formula, symmetry, theory, remark, result
C₅H₅CuN₄, Pca2₁, r2SCAN+rVV10, -, cell volume 607.2 Å³; number of atoms in the cell 60
Fe1 Ir3, P4/mmm, BLYP, -, cell volume (Z = 1) 58.61 Å³
Br4 O1 Os1 Rb1, C2/m, r2SCAN+D3(BJ), -, cell volume (14 atoms) 368.3 Å³
Pb3MgSe2Te2, R3m, r2SCANh+SOC, -, "cell volume (hexagonal axes, Z = 3) 723.9 Å³; volume per atom 30.16 Å³"
Ag1 Ga3 Sc2, P3m1, r2SCAN meta-GGA, -, cell volume 110.2 Å³; number of formula units Z 1
bismuth sulfide, R3̄m, r2SCAN+D3(BJ), -, cell volume (hexagonal axes) 391.2 Å³; number of formula units Z 3
Tb2O3, P-3m1, SevenNet-0 (machine-learned potential), -, cell volume (Z = 1) 70.09 Å³; volume per atom 14.02 Å³
Na1 Se2 Tm1, R3̄m, SevenNet-l3i5 (machine-learned potential), -, "cell volume (hexagonal axes, Z = 3) 305.9 Å³; volume per atom 25.49 Å³"
Al1 Hg1 Y2, P4/mmm, MS1, -, cell volume 98.04 Å³; number of atoms in the cell 4
Cd4 Mg2 Se5 Te1, Cm, GGA-PBEsol, -, cell volume 686.1 Å³; number of atoms in the cell 24
Pd2PtBi, Pmma, r2SCAN+rVV10, -, cell volume (Z = 4) 275.0 Å³
Hf3 Mg1 N1, R3̄m, r2SCAN meta-GGA, -, cell volume (hexagonal axes) 263.0 Å³; number of atoms in the cell 15
Ag2 Br4 Pd1, P4/mmm, GGA-PBE, -, cell volume (7 atoms) 191.0 Å³; volume per atom 27.29 Å³
TiCuAl, Imma, MACE-MPA-0 (machine-learned potential), -, cell volume 176.8 Å³; number of formula units Z 4
CdIn2Se4, I-42m, r2SCAN+rVV10, -, cell volume (28 atoms) 796.9 Å³
ScHfRuCo, P4mm, MACE-MPA-0 (machine-learned potential), -, cell volume (4 atoms) 65.01 Å³; volume per atom 16.25 Å³
Fe2MnSb, Fm-3m, r2SCAN meta-GGA, -, cell volume 222.9 Å³; number of formula units Z 4; volume per atom 13.93 Å³
Cs2(OH)Cl, P21/m, r2SCAN+rVV10, -, cell volume 273.1 Å³; number of formula units Z 2
Sr₂MgGe₂O₇ melilite, -, GGA-PBEsol, -, cell volume 354.0 Å³; number of formula units Z 2
WCoFe6, Fmmm, GGA-PBEsol, doubtful, cell volume 344.3 Å³; number of formula units Z 4
2H-silicon carbide, P6₃mc, GGA-PBEsol, -, cell volume 41.43 Å³; number of formula units Z 2
Sc3CoAl4, Im-3m, GGA-PBEsol, -, cell volume 274.7 Å³; number of formula units Z 2
ordered BaCaCdAs₀.₅P₀.₅Bi, Cm, r2SCAN meta-GGA, -, cell volume 626.6 Å³; number of atoms in the cell 20
Ge1 Hf2, I4/mcm, GGA-PBE, -, cell volume (12 atoms) 233.1 Å³
Ge2 Ir1 Ni1, Pmc2₁, r2SCAN+rVV10, -, cell volume (8 atoms) 114.6 Å³
At1 Te1, P1̄, DFT-LDA, -, cell volume (Z = 2) 188.1 Å³
TaNbRu4Co2, Pmm2, GGA-PBEsol, -, cell volume (8 atoms) 107.5 Å³
hexagonal tungsten disilicide, P6₂22, DFT-LDA, -, cell volume 118.0 Å³; number of atoms in the cell 9
Cs1 Hg1 N3 O6, R3, HSE06 hybrid DFT, -, "cell volume (hexagonal axes, Z = 3) 524.4 Å³"
C8 La1, P6/mmm, PET-OMAD-S (machine-learned potential), -, cell volume (9 atoms) 100.6 Å³; volume per atom 11.18 Å³
ordered PbS₀.₅Te₀.₅, C2/m, PET-OMat-S (machine-learned potential), -, cell volume 748.3 Å³; number of atoms in the cell 24; volume per atom 31.18 Å³
EuOs2B2, Fddd, r2SCAN meta-GGA, -, cell volume (Z = 8) 599.6 Å³